DFT results

formula	symmetry	expt.	method	result
Cu7Y2	R-3m	-	r²SCAN	distance to the convex hull 24 meV per atom; cohesive energy (E_coh) 4.13 eV atom⁻¹; N(EF) 0.62 per eV per atom; bare electronic specific heat coefficient γ 13.23 mJ/(mol K²); density ρ 7.54 g/cm3
Al3Ru4Si	P4/mmm	-	r²SCAN	distance to the convex hull 13 meV per atom; cohesive energy (E_coh) 5.82 eV atom⁻¹; N(EF) 0.62 per eV per atom; bare electronic specific heat coefficient γ 11.68 mJ/(mol K²); density ρ 8.20 g/cm3
KPu2S6	Immm	-	r²SCAN	distance to the convex hull 0.0 meV per atom; cohesive energy (E_coh) 4.35 eV atom⁻¹; N(EF) 0.37 per eV per atom; bare electronic specific heat coefficient γ 7.92 mJ/(mol K²); density ρ 5.35 g/cm3; formation enthalpy with spin-orbit coupling -1.568 eV atom⁻¹
CsSe8Tl2U3	Cm	-	r²SCAN+rVV10	distance to the convex hull 76 meV per atom; cohesive energy (E_coh) 4.45 eV atom⁻¹; N(EF) 0.11 per eV per atom; bare electronic specific heat coefficient γ 3.6 mJ/(mol K²); density ρ 6.26 g/cm3; formation enthalpy with spin-orbit coupling -1.217 eV atom⁻¹
Fe2Pd8Pt	C2/m	-	r²SCAN	distance to the convex hull 24 meV per atom; cohesive energy (E_coh) 4.48 eV atom⁻¹; N(EF) 0.61 per eV per atom; bare electronic specific heat coefficient γ 15.9 mJ/(mol K²); density ρ 11.98 g/cm3; formation enthalpy with spin-orbit coupling -0.131 eV atom⁻¹
Ag5Sb	Amm2	-	r²SCAN	distance to the convex hull 83 meV per atom; cohesive energy (E_coh) 2.73 eV atom⁻¹; N(EF) 0.28 per eV per atom; bare electronic specific heat coefficient γ 4.02 mJ/(mol K²); density ρ 9.63 g/cm3; formation enthalpy with spin-orbit coupling 0.085 eV atom⁻¹
CoFe2	P-1	-	r²SCAN	distance to the convex hull 51 meV per atom; cohesive energy (E_coh) 4.80 eV atom⁻¹; N(EF) 0.36 per eV per atom; bare electronic specific heat coefficient γ 2.52 mJ/(mol K²); density ρ 8.26 g/cm3
Al11CaPd	C2/m	-	r²SCAN	distance to the convex hull 59 meV per atom; cohesive energy (E_coh) 3.72 eV atom⁻¹; N(EF) 0.36 per eV per atom; bare electronic specific heat coefficient γ 11.0 mJ/(mol K²); density ρ 3.29 g/cm3
Ag3BiSe4	I-42m	-	r²SCAN+rVV10	distance to the convex hull 148 meV per atom; cohesive energy (E_coh) 2.93 eV atom⁻¹; N(EF) 0.45 per eV per atom; bare electronic specific heat coefficient γ 8.48 mJ/(mol K²); density ρ 6.34 g/cm3; formation enthalpy with spin-orbit coupling -0.046 eV atom⁻¹
Al9Ba2Ir3	Cmcm	-	r²SCAN	distance to the convex hull 48 meV per atom; cohesive energy (E_coh) 4.76 eV atom⁻¹; N(EF) 0.27 per eV per atom; bare electronic specific heat coefficient γ 9.0 mJ/(mol K²); density ρ 6.98 g/cm3; formation enthalpy with spin-orbit coupling -0.632 eV atom⁻¹
IrLa3Se2	Fddd	-	r²SCAN+rVV10	distance to the convex hull 6 meV per atom; cohesive energy (E_coh) 6.05 eV atom⁻¹; N(EF) 0.58 per eV per atom; bare electronic specific heat coefficient γ 8.16 mJ/(mol K²); density ρ 7.54 g/cm3; formation enthalpy with spin-orbit coupling -1.760 eV atom⁻¹
orthorhombic copper(II) sulfide (CuS)	-	CuS (P63/mmc): cohesive energy = 670.2 kJ/mol (298.15 K, atomisation enthalpy at 298 K); CuS (hexagonal, P63/mmc): density = 4.6 g/cm³ (298 K)	r²SCAN	distance to the convex hull 8 meV per atom; cohesive energy (E_coh) 3.71 eV atom⁻¹; N(EF) 0.28 per eV per atom; bare electronic specific heat coefficient γ 1.32 mJ/(mol K²); density ρ 4.74 g/cm3
AlNi4U	F-43m	-	r²SCAN	distance to the convex hull 57 meV per atom; cohesive energy (E_coh) 4.95 eV atom⁻¹; N(EF) 0.53 per eV per atom; bare electronic specific heat coefficient γ 7.50 mJ/(mol K²); density ρ 10.34 g/cm3; formation enthalpy with spin-orbit coupling -0.365 eV atom⁻¹
cesium-intercalated graphite (CsC8)	P6_222	CsC8 (phase not stated): Sommerfeld coefficient = 5.67 mJ/(mol K²) (low-temperature specific heat)	r²SCAN	distance to the convex hull 0.0 meV per atom; cohesive energy (E_coh) 6.93 eV atom⁻¹; N(EF) 0.18 per eV per atom; bare electronic specific heat coefficient γ 3.87 mJ/(mol K²); density ρ 2.99 g/cm3
Au2In2Sc3	Cmmm	-	r²SCAN	distance to the convex hull 87 meV per atom; cohesive energy (E_coh) 4.06 eV atom⁻¹; N(EF) 0.52 per eV per atom; bare electronic specific heat coefficient γ 8.68 mJ/(mol K²); density ρ 8.58 g/cm3; formation enthalpy with spin-orbit coupling -0.693 eV atom⁻¹
AmNp3O8	R-3m	-	r²SCAN	distance to the convex hull 6 meV per atom; cohesive energy (E_coh) 6.73 eV atom⁻¹; N(EF) 0.67 per eV per atom; bare electronic specific heat coefficient γ 18.8 mJ/(mol K²); density ρ 11.33 g/cm3; formation enthalpy with spin-orbit coupling -3.584 eV atom⁻¹
Ca4CuAl3	Pmm2	-	r²SCAN	distance to the convex hull 65 meV per atom; cohesive energy (E_coh) 3.08 eV atom⁻¹; N(EF) 0.57 per eV per atom; bare electronic specific heat coefficient γ 10.72 mJ/(mol K²); density ρ 2.34 g/cm3
Ca2Ga2LaPd4	C2/m	-	r²SCAN	distance to the convex hull 36 meV per atom; cohesive energy (E_coh) 4.16 eV atom⁻¹; N(EF) 0.49 per eV per atom; bare electronic specific heat coefficient γ 10.35 mJ/(mol K²); density ρ 6.82 g/cm3
manganese(III) sulfide (Mn2S3)	R-3	-	r²SCAN	distance to the convex hull 39 meV per atom; cohesive energy (E_coh) 3.94 eV atom⁻¹; N(EF) 0.29 per eV per atom; bare electronic specific heat coefficient γ 3.40 mJ/(mol K²); density ρ 3.72 g/cm3
AlAuTa	P4/nmm	-	r²SCAN	distance to the convex hull 86 meV per atom; cohesive energy (E_coh) 5.25 eV atom⁻¹; N(EF) 0.44 per eV per atom; bare electronic specific heat coefficient γ 3.12 mJ/(mol K²); density ρ 13.13 g/cm3; formation enthalpy with spin-orbit coupling -0.270 eV atom⁻¹
Au2In3Pd2	Cmmm	-	r²SCAN	distance to the convex hull 75 meV per atom; cohesive energy (E_coh) 3.52 eV atom⁻¹; N(EF) 0.32 per eV per atom; bare electronic specific heat coefficient γ 5.32 mJ/(mol K²); density ρ 12.15 g/cm3; formation enthalpy with spin-orbit coupling -0.343 eV atom⁻¹
HfTiAs2	P-3m1	-	r²SCAN	distance to the convex hull 4 meV per atom; cohesive energy (E_coh) 5.30 eV atom⁻¹; N(EF) 0.38 per eV per atom; bare electronic specific heat coefficient γ 3.56 mJ/(mol K²); density ρ 8.42 g/cm3; formation enthalpy with spin-orbit coupling -1.102 eV atom⁻¹
Mn3Pt	I4/mmm	-	r²SCAN	distance to the convex hull 0.0 meV per atom; cohesive energy (E_coh) 4.32 eV atom⁻¹; N(EF) 0.39 per eV per atom; bare electronic specific heat coefficient γ 3.64 mJ/(mol K²); density ρ 10.23 g/cm3; formation enthalpy with spin-orbit coupling -0.473 eV atom⁻¹
COSc2	C2/c	-	r²SCAN	distance to the convex hull 11 meV per atom; cohesive energy (E_coh) 6.76 eV atom⁻¹; N(EF) 0.03 per eV per atom; bare electronic specific heat coefficient γ 0.24 mJ/(mol K²); density ρ 4.10 g/cm3